HSE06, intrinsic part, bands filled at 300 K gives HgSbP in P3m1, trigonal a spin Hall conductivity σ_SH from the HSE06 hybrid functional of 339 ħ/e S/cm and a HSE06 spin Hall conductivity with spin polarization parallel to the spin current of 170 ħ/e S/cm.